Simulation summary

Calculations on Ge$_3$Ti$_5$ (P6$_3$/mcm, hexagonal) with OFR2 yield a total magnetic moment per formula unit of 0.00 μ_B.
With r²SCAN, we obtain for CaO$_6$V$_2$ (Pbcn, orthorhombic) a total magnetic moment per formula unit of 0.00 μ_B.
Calculations on HfSe$_3$Tl$_2$ (P2$_1$/m, monoclinic) with GGA-PBE yield a total magnetic moment per formula unit of 0.00 μ_B.
Calculations on TlCrMn2O6 (P21/c) with PBE+U (remark: another spin order may be lower) yield a total magnetic moment per formula unit of 11.0 μ_B.
Calculations on CaCr2As2 (P-3m1) with r²SCAN (remark: not the ground state) yield a total magnetic moment per formula unit of 8.0 μ_B.
With r2SCAN+U, we obtain for Co$_6$Li$_{13}$O$_{20}$Ru (P1, triclinic) a total magnetic moment per formula unit of 0.00 μ_B.
Calculations on Co$_4$Nb$_2$P$_3$ (P$\bar{6}$2m, hexagonal) with r²SCAN yield a total magnetic moment per formula unit of 2.50 μ_B.
With r²SCAN, we obtain for AsCd$_2$Ge$_2$P$_3$ (C2, monoclinic) a total magnetic moment per formula unit of 0.00 μ_B.
Calculations on CeHfO$_{16}$Th$_6$ (F$\bar{4}$3m, cubic) with r²SCAN yield a total magnetic moment per formula unit of 0.00 μ_B.
With r²SCAN, we obtain for Ba14SrIr (Imm2) a total magnetic moment per formula unit of 0.12 μ_B.
Calculations on Bi$_2$CaMn$_2$ (P2$_1$/m, monoclinic) with HSE (remark: not the ground state) yield a total magnetic moment per formula unit of 9.87 μ_B.
Calculations on F$_6$InKTl$_2$ (P2$_1$/c, monoclinic) with r²SCAN yield a total magnetic moment per formula unit of 0.00 μ_B.